DFT results

compound, space group, theory, remark, result
Tl₃TaSe₄, I4̄3m, r2SCAN+rVV10 and r2SCAN, -, electron Frohlich coupling 2.12; electron polaron binding 28 meV; electron polaron mass 0.91 m_e; hole Frohlich coupling 2.53; hole polaron binding 34 meV; hole polaron mass 1.4 m_e
ordered Ga₀.₆Al₀.₄P, C2, LDA, doubtful: it includes the strain energy of another functional's geometry, energy of formation -0.51 eV per atom
LaMg₃As₃, Pnma, r2SCAN+SOC, -, valence spin splitting 0.00 meV; valence spin splitting coefficient α 0.00 eV Å; conduction spin splitting 0.00 meV; conduction spin splitting coefficient α 0.00 eV Å
Mg2CdCuS4, R3m, r2SCAN, without LO-TO splitting, top optical phonon 364 cm⁻¹